First-principles data

GaScAl2N4 (space group I-4m2) | PBEsol | cell volume per atom 9.4 A^3/atom